Calculated properties

ZrGeSeS3 [Cmc21], T = 300 K by r²SCAN+rVV10 => median speed of heat-carrying phonons along the lowest-κ direction 1.3 km/s, median τ of heat-carrying phonons along the direction of lowest κ 60 ps
delafossite CuFeO2 [R-3m], at 300 K by r²SCAN+U => median speed of heat-carrying phonons along the lowest-κ direction 2.5 km/s, median τ of heat-carrying phonons along the direction of lowest κ 28 ps
eldfellite (sodium iron(III) sulfate), T = 300 K by r²SCAN+U => median vg (heat carriers, highest-κ direction) 2.6 km/s
phosphorus [P-3m1], T = 600 K by r²SCAN+rVV10 => median vg (heat carriers, highest-κ direction) 3.6 km/s, median τph (heat carriers, highest-κ direction) 9.4 ps